B2NSb (space group R3m) was studied in PBEsol, where its unit-cell volume (hexagonal axes, 12 atoms) equals 141.8 Å³. rhombohedral Br3K (space group R-3m, rhombohedral) was studied in PBEsol, where its volume of the unit cell (hexagonal axes) equals 554.9 Å³ and its number of atoms in the cell equals 12. monoclinic Br3Cs2I2Tl3 (space group C2/m, monoclinic) was studied in HSE06, where its cell volume V (20 atoms) equals 930.5 Å³. Within r²SCAN, Cs3RbAu2P2 (space group Pm) is found to have a unit cell volume (8 atoms) of 274.6 Å³. rhombohedral ReV (space group R-3m, rhombohedral) was studied in PBEsol, where its unit cell volume (hexagonal axes, Z = 3) equals 84.17 Å³. Within r²SCAN, Hf2Zr3N (space group R-3m) is found to have a unit-cell volume (hexagonal axes, Z = 3) of 351.0 Å³. trigonal BaCd2LaZn2 (space group P-3m1, trigonal) was studied in PET-OMAD-S (machine-learned potential), where its unit cell volume equals 160.8 Å³ and its number of formula units Z equals 1. MnP-type AsFe was studied in MACE-MPA-0 (machine-learned potential), where its conventional cell volume (8 atoms) equals 105.5 Å³. Within HSE06, trigonal Br2ClK3 (space group P-3m1, trigonal) is found to have a cell volume V of 211.6 Å³, a number of atoms in the cell of 6 and a volume per atom of 35.26 Å³. tetragonal Lu2SiZn (space group P4/mmm, tetragonal) was studied in HSE06, where its unit cell volume equals 82.19 Å³ and its number of atoms in the cell equals 4. Within LDA, cubic AsIn4N3 (space group P-43m, cubic) is found to have a volume of the conventional unit cell of 143.1 Å³ and a number of formula units Z of 1. trigonal S2Se4Ti2W (space group P3m1, trigonal) was studied in r²SCAN+D3(BJ), where its conventional cell volume equals 190.4 Å³ and its number of formula units Z equals 1. Rb2SrO2 (space group P-3m1) was studied in PBEsol+D3 (remark: doubtful: it relaxed to a cell whose proportions differ from the given one's by over 8%), where its unit cell volume equals 108.7 Å³ and its number of atoms in the cell equals 5. tetragonal GeO6Sn2 (space group P42/mnm, tetragonal) was studied in r²SCAN, where its cell volume equals 200.0 Å³ and its number of formula units Z equals 2. orthorhombic CLi (space group Immm, orthorhombic) was studied in r²SCAN, where its unit cell volume equals 92.80 Å³, its number of formula units Z equals 4 and its volume per atom equals 11.60 Å³. tetragonal Ba4Ge3O10 (space group I4/mmm, tetragonal) was studied in PET-MAD-S 1.6+D3(BJ) (machine-learned potential), where its volume of the unit cell (Z = 2) equals 443.5 Å³ and its volume per atom equals 13.04 Å³. monoclinic C16H18 (space group C2/c, monoclinic) was studied in r²SCAN+rVV10, where its unit cell volume equals 1080 Å³ and its number of atoms in the cell equals 136. Within SevenNet-0 (machine-learned potential), GeSiO3 (space group P2/c) is found to have a volume of the conventional unit cell of 889.3 Å³ and a number of formula units Z of 12. monoclinic O8Si3Ti (space group C2, monoclinic) was studied in PBE, where its unit cell volume equals 418.1 Å³ and its number of formula units Z equals 2. tetragonal HTa2 (space group I41/amd, tetragonal) was studied in r²SCAN, where its cell volume (24 atoms) equals 304.3 Å³ and its volume per atom equals 12.68 Å³. Within r²SCAN, tetragonal CaCdK2Sb2 (space group P-4m2, tetragonal) is found to have a unit cell volume (6 atoms) of 208.6 Å³ and a volume per atom of 34.77 Å³. Within r²SCAN, monoclinic AcO4Pa (space group C2/m, monoclinic) is found to have a unit cell volume (24 atoms) of 358.1 Å³ and a volume per atom of 14.92 Å³. orthorhombic CsLiNpSSe2 (space group Cmcm, orthorhombic) was studied in r²SCAN, where its unit-cell volume (24 atoms) equals 702.7 Å³ and its volume per atom equals 29.28 Å³. hexagonal BBa2H4P (space group P63mc, hexagonal) was studied in r²SCAN, where its volume of the unit cell (16 atoms) equals 296.0 Å³.